{"compound": "bismite-type Bi2O3(010) covered by Hf(0001)", "method": "r2SCAN+rVV10", "remark": "the interface didn't stay intact", "equilibrium interface separation deq [Å]": 0.91}
{"compound": "Ba(110) on AlN(10−10) (wurtzite structure)", "method": "r2SCAN+rVV10", "equilibrium interface separation deq [Å]": 2.30}
{"compound": "Hf-terminated orthorhombic perovskite-type SrHfO3(101) covered by Sn(100)", "method": "r2SCAN+rVV10", "equilibrium interface separation deq [Å]": 2.58}
{"compound": "Y(0001) on TiSi2(001) (C54 structure)", "method": "r2SCAN+rVV10", "equilibrium interface separation deq [Å]": 2.00}